DFT results

Calculations on alpha-SnS (Pnma) (+3% biaxial strain in the (001) plane) with AM05 yield a lowest optical-branch frequency at the BZ center (negative for an imaginary mode) of 31.39 1/cm.

Calculations on the (110) surface of Ca2Pd2Al (C2/c) (ending in Ca over Pd) with r2SCAN meta-GGA yield an outward relaxation of surface Ca atoms relative to the slab center of -0.19 Å.